Simulation summary

At the r2SCAN+rVV10 level, Hg₃AsI₃ (space group #6) shows an energy above hull of 36 meV/atom, a cohesive energy of 1.61 eV/atom, a density of 7.19 g/cm³ and a formation energy with spin-orbit coupling of -0.228 eV/atom.

At the r²SCAN level, Pr2Pd2O7 (space group Fd-3m) (remark: 4f levels left out) shows an energy above hull of 0.0 meV/atom and a density of 7.06 g/cm³.

At the r²SCAN level, TmY2N3 (space group P-3m1) (remark: 4f levels left out) shows an energy above hull of 5 meV/atom and a density of 7.51 g/cm³.

According to r2SCAN+rVV10, CePbTl₂S₄ (space group #10) has an energy above hull of 20 meV/atom, a cohesive energy of 4.16 eV/atom, a density of 6.72 g/cm³ and a formation energy with spin-orbit coupling of -1.039 eV/atom.

At the r2SCAN+rVV10 level, Cu2ZrSe3 (space group P21/m) shows an energy above hull of 45 meV/atom, a cohesive energy of 4.56 eV/atom and a density of 5.82 g/cm³.

According to r2SCAN+U, CrLuO₂ (space group #13) has an energy above hull of 236 meV/atom and a density of 7.14 g/cm³.

According to r²SCAN, Au₂Sr₈P (space group #2) has an energy above hull of 74 meV/atom, a cohesive energy of 2.78 eV/atom, a density of 3.95 g/cm³ and a formation energy with spin-orbit coupling of -0.544 eV/atom.

At the r²SCAN level, SnNa₆O₅ (space group #107) shows an energy above hull of 10 meV/atom, a cohesive energy of 3.62 eV/atom, a density of 3.57 g/cm³ and a formation energy with spin-orbit coupling of -1.629 eV/atom.

At the r²SCAN level, ZnSc2S4 (space group Pnma) shows an energy above hull of 29 meV/atom, a cohesive energy of 4.87 eV/atom and a density of 3.25 g/cm³.

According to r²SCAN, Ga₂YBO₆ (space group #15) has an energy above hull of 83 meV/atom, a cohesive energy of 5.95 eV/atom and a density of 4.87 g/cm³.

According to r²SCAN, Cs2PtU3O12 (space group R-3m) has an energy above hull of 0.0 meV/atom, a cohesive energy of 5.89 eV/atom, a density of 7.00 g/cm³ and a formation energy with spin-orbit coupling of -2.746 eV/atom.

According to r²SCAN, Cs₃B₁₂Cl₁₂I (space group #166) has an energy above hull of 9 meV/atom, a cohesive energy of 4.46 eV/atom, a density of 2.66 g/cm³ and a formation energy with spin-orbit coupling of -1.135 eV/atom.

At the r2SCAN+U level, TiRbF₄ (space group #127) shows an energy above hull of 15 meV/atom and a density of 3.60 g/cm³.

According to r2SCAN+rVV10, Cs6HgS4 (space group P63mc) has an energy above hull of 0.0 meV/atom, a cohesive energy of 2.80 eV/atom, a density of 4.53 g/cm³ and a formation energy with spin-orbit coupling of -1.190 eV/atom.

At the r²SCAN level, BiMgF5 (space group C2/c) shows an energy above hull of 61 meV/atom, a cohesive energy of 4.27 eV/atom, a density of 5.19 g/cm³ and a formation energy with spin-orbit coupling of -2.987 eV/atom.

According to r2SCAN+U, CdNiF4 (space group Cmmm) has an energy above hull of 49 meV/atom and a density of 5.20 g/cm³.